* tetragonal HfZrTa2Si2 in I4mm: PBEsol elastic constant C33 351.8 GPa, elastic constant C44 88.46 GPa, Poisson's ratio (Hill average) 0.324
* orthorhombic Rh5GeSi2 in Pbam: r2SCAN resistivity times mean free path along worst axis 29.4 ×10⁻¹⁶ Ω m²
* Sr2SnS4 in Ama2, Sn on Sr's site, site 4b at 0.25 0.19 0.46: r2SCAN+rVV10 with HSE06 band edges (remark: further charges may be stable) zero phonon line (electron capture at charge +1) 2.71 eV, relaxation energy (electron capture at charge +1) 0.69 eV, mean phonon energy (electron capture at charge +1) 26 meV, lower bound on the Huang Rhys factor (electron capture at charge +1) 26.3, classical barrier to nonradiative capture (electron capture at charge +1) 1.46 eV, emission peak if radiative (electron capture at charge +1) 2.01 eV
* delafossite CuAlO2 in R-3m, +1% uniaxial strain along [0001]: CAM-B3LYP theoretical smallest direct gap 7.184 eV
* trigonal BaSr2As2 in P-3m1, conduction-band electrons: HSE06 + SOC Seebeck coefficient at 300 K (doping 1e+18 per cm³) -543 μV/K, Seebeck coefficient at 300 K (doping 1e+19 per cm³) -346 μV/K, Seebeck coefficient at 300 K (doping 1e+20 per cm³) -163 μV/K, Seebeck coefficient at 300 K (doping 1e+21 per cm³) -57 μV/K
* rhombohedral LiIn2BiI6 in R3: vdW-DF3-opt2 (remark: doubtful) electron effective mass 1.93 m_e
* chalcopyrite MgGeSb2, C_Sb, in the growth that favours it most: r2SCAN+rVV10 with HSE06 band edges formation energy with Fermi level in mid gap 2.29 eV
* monoclinic Mg4W2O9 in C2/c: r2SCAN+U (remark: without LO-TO splitting) highest zone-center phonon 832 cm-1
* skutterudite IrAs3(100)/cubic NaBr(100) interface: r2SCAN+rVV10 work of separation 0.281 J/m², shortest distance across 3.06 Å, interface dipole 0.162 eV
* orthorhombic Hf3TiN2 in Amm2: r2SCAN states at the Fermi level 0.42 per eV per atom
* Cs2HfI6 in Fm-3m, holes: r2SCAN + SOC Seebeck coefficient at 900 K (doping 1e+18 per cm³) 768 μV/K, Seebeck coefficient at 900 K (doping 1e+19 per cm³) 570 μV/K, Seebeck coefficient at 900 K (doping 1e+20 per cm³) 373 μV/K, Seebeck coefficient at 900 K (doping 1e+21 per cm³) 185 μV/K
* cubic SrMg(110)/hexagonal Nb4AlC3(0001) interface: r2SCAN+rVV10 work of separation 2.13 J/m², shortest distance across 2.91 Å, contact potential -1.64 eV
* rhombohedral Sr3WO6 in R-3, H_i, in the growth that favours it most: r2SCAN with HSE06 band edges formation energy with Fermi level at valence band top (charge +1) -2.22 eV, formation energy with Fermi level at valence band top (charge 0) 1.42 eV, formation energy with Fermi level at valence band top (charge -1) 5.17 eV
* phenakite-type Li2SeO4, at 300 K: r2SCAN median free path (heat carriers) 48 nm, median speed (heat carriers) 2.5 km/s, median lifetime (heat carriers) 16 ps
* tetragonal Ni6IrZn in P4/mmm: r2SCAN field gradient Vzz (Zn) 0.49 ×10²¹ V/m², field gradient's asymmetry (Zn) 0.00, quadrupole coupling size (Zn) 1.45 MHz, highest NQR line (Zn) 0.434 MHz
* monoclinic BeSi3B21P3 in Pm: HSE06 theoretical band gap 1.96 eV
* hexagonal BaSn3O4 in P-62c: r2SCAN powder d 1.06 pm/V, largest d with pump and harmonic polarised alike 1.54 pm/V, Miller ratio 0.012 pm/V
* cubic TiTaMnFe in F-43m: r2SCAN (remark: metallic, and in good metals electrons carry most of the heat) bulk over shear modulus 1.91, longitudinal sound speed 6.10 km/s, transverse sound speed 3.39 km/s, mean sound speed 3.77 km/s, Debye temperature 473 K, minimum lattice thermal conductivity 1.3 W/(m K)
* (102) tetragonal Cd2PCl surface in I-42d: r2SCAN+rVV10 surface energy 0.53 J/m2
* tetragonal Ir8Li3HgGe4 in I4/mmm: r2SCAN density 15.29 g/cm³, mean distance to the nearest neighbour 2.564 Å, lattice constant a 6.036 Å, lattice constant c 12.22 Å, mean distance from the Hg site to its 8 nearest neighbours 2.709 Å
* cubic ScAs(100)/orthorhombic BaI2(100) interface: r2SCAN+rVV10 (remark: this method failed a lab check: work of separation) work of separation 0.34 J/m²
* monoclinic Bi6ZnO7(PO4)2 in C2, Bi_i: HSE06 (remark: further charges may be stable) transition level above valence band (+3/+2) 2.39 eV, transition level below conduction band (+3/+2) 1.67 eV, transition level above valence band (+2/+1) 3.00 eV, transition level below conduction band (+2/+1) 1.06 eV
* rhombohedral In6WO12 in R-3, V_O, site 18f at 0.02 0.18 0.88, in the growth that favours it most: r2SCAN with HSE06 band edges (remark: further charges may be stable) formation energy with Fermi level in mid gap -0.88 eV
* trigonal Li7Pb2 in P-3m1: r2SCAN states at the Fermi level per eV per atom of its element (Pb 6s) 0.011, states at the Fermi level per eV per atom of its element (Pb 6p) 0.84